Simulation summary

When the H interstitial in tetragonal Zn2GeSiP4 (I-4, tetragonal) (in the growth that favours it most) is calculated with r2SCAN with HSE06 band edges, the defect formation energy of the +1 charge state for EF at the valence band edge is 0.79 eV and the defect formation energy of the -1 charge state for EF at the valence band edge is 3.28 eV. When Al on the Si site in monoclinic Li4Ca2MgSi2N6 (C2/m, monoclinic) (in the growth that favours it most) is calculated with r2SCAN with HSE06 band edges (remark: further charges may be stable), the defect formation energy of the +1 charge state for EF at the valence band edge is 1.94 eV, the defect formation energy of the 0 charge state for EF at the valence band edge is 1.48 eV and the defect formation energy of the -1 charge state for EF at the valence band edge is 2.42 eV. When O on Te's site in BaTe2 (I4/mcm) (in the growth that favours it most) is calculated with r2SCAN+rVV10 with HSE06 band edges, the defect formation energy of the 0 charge state for EF at the valence band edge is 1.63 eV, the defect formation energy of the -1 charge state for EF at the valence band edge is 2.59 eV and the defect formation energy of the -2 charge state for EF at the valence band edge is 3.25 eV. We ran r2SCAN+rVV10 with HSE06 band edges on the H interstitial in monoclinic HgCd2Se3 (Cc, monoclinic) (in the growth that favours it most) and found that its defect formation energy of the +1 charge state for EF at the valence band edge is 0.76 eV and its defect formation energy of the 0 charge state for EF at the valence band edge is 1.69 eV. When Rb vacancy in RbGaCr2O8 (C2/m) (in equilibrium with the phases into which the crystal would decompose) is calculated with r2SCAN with HSE06 band edges, the defect formation energy of the +2 charge state for EF at the valence band edge is 1.43 eV, the defect formation energy of the +1 charge state for EF at the valence band edge is 1.70 eV, the defect formation energy of the 0 charge state for EF at the valence band edge is 2.54 eV and the defect formation energy of the -1 charge state for EF at the valence band edge is 3.64 eV. We ran r2SCAN+rVV10 with HSE06 band edges on Ni on the W site in 2H-WSe2 (in the growth that favours it most) (remark: further charges may be stable) and found that its defect formation energy of the +2 charge state for EF at the valence band edge is 3.22 eV, its defect formation energy of the +1 charge state for EF at the valence band edge is 2.49 eV, its defect formation energy of the 0 charge state for EF at the valence band edge is 2.68 eV, its defect formation energy of the -1 charge state for EF at the valence band edge is 3.33 eV, its defect formation energy of the -2 charge state for EF at the valence band edge is 4.61 eV and its defect formation energy of the -3 charge state for EF at the valence band edge is 6.36 eV. When Cl on the O site in rhombohedral LaOF (in the growth that favours it most) is calculated with r2SCAN with HSE06 band edges, the defect formation energy of the +1 charge state for EF at the valence band edge is -2.53 eV. We ran r2SCAN with HSE06 band edges on Li on the Mg site in monoclinic Mg3ZnO4 (Cm, monoclinic) (site 2a at 0.25 0 0.92, in the growth that favours it most) (remark: further charges may be stable) and found that its defect formation energy of the 0 charge state for EF at the valence band edge is 1.28 eV and its defect formation energy of the -1 charge state for EF at the valence band edge is 2.80 eV. When Sb vacancy in Y3Au3Sb4 (I-43d) (in the growth that favours it most) is calculated with r2SCAN with HSE06 band edges (remark: further charges may be stable), the defect formation energy of the +1 charge state for EF at the valence band edge is 1.54 eV, the defect formation energy of the 0 charge state for EF at the valence band edge is 2.18 eV, the defect formation energy of the -1 charge state for EF at the valence band edge is 2.93 eV, the defect formation energy of the -2 charge state for EF at the valence band edge is 3.85 eV and the defect formation energy of the -3 charge state for EF at the valence band edge is 4.87 eV. We ran r2SCAN+rVV10 with HSE06 band edges on C on the Bi site in half-Heusler LaPdBi (in the growth that favours it most) and found that its defect formation energy of the +1 charge state for EF at the valence band edge is 4.80 eV, its defect formation energy of the 0 charge state for EF at the valence band edge is 4.53 eV and its defect formation energy of the -1 charge state for EF at the valence band edge is 4.54 eV. When Tm on Ca's site in CaAu2O4 (I41/a) (in equilibrium with the phases into which the crystal would decompose) is calculated with r2SCAN with HSE06 band edges (remark: further charges may be stable), the defect formation energy of the +1 charge state for EF at the valence band edge is -1.09 eV. When a Zn antisite on the Cd site in rhombohedral CdZn4Se5 (R3m, rhombohedral) (in the growth that favours it most) is calculated with r2SCAN with HSE06 band edges (remark: Its formation energy is below zero at every Fermi level, so either the crystal takes up this defect in bulk, or a competing phase that would limit it isn't listed), the defect formation energy of the +1 charge state for EF at the valence band edge is 0.11 eV and the defect formation energy of the 0 charge state for EF at the valence band edge is -0.20 eV. We ran r2SCAN with HSE06 band edges on Ti on the Al site in orthorhombic Ba2Al2O5 (Imma, orthorhombic) (site 4a at 0 0 0, in the growth that favours it most) (remark: The perfect crystal gains by a distortion that a defect or a carrier set off in another calculation, so it is probably unstable at 0 K, and these numbers are for the undistorted form; Its formation energy is below zero at every Fermi level, so either the crystal takes up this defect in bulk, or a competing phase that would limit it isn't listed) and found that its defect formation energy of the +1 charge state for EF at the valence band edge is -3.97 eV and its defect formation energy of the -1 charge state for EF at the valence band edge is 3.41 eV. We ran r2SCAN with HSE06 band edges on F on the O site in monoclinic BaTe4O9 (C2/c, monoclinic) (site 8f at 0.01 0.5 0.06, in the growth that favours it most) (remark: further charges may be stable) and found that its defect formation energy of the +1 charge state for EF at the valence band edge is -1.18 eV, its defect formation energy of the 0 charge state for EF at the valence band edge is 1.80 eV and its defect formation energy of the -1 charge state for EF at the valence band edge is 4.16 eV. We ran r2SCAN with HSE06 band edges on S on F's site in alpha-AlF3 (R-3c) (in the growth that favours it most) (remark: further charges may be stable) and found that its defect formation energy of the +2 charge state for EF at the valence band edge is -3.06 eV, its defect formation energy of the 0 charge state for EF at the valence band edge is 2.92 eV and its defect formation energy of the -1 charge state for EF at the valence band edge is 9.42 eV. When F on the O site in orthorhombic MgPd2PtO6 (Cmmm, orthorhombic) (site 4j at 0 0.15 0.5, in equilibrium with the phases into which the crystal would decompose) is calculated with r2SCAN with HSE06 band edges (remark: further charges may be stable), the defect formation energy of the +1 charge state for EF at the valence band edge is 1.18 eV.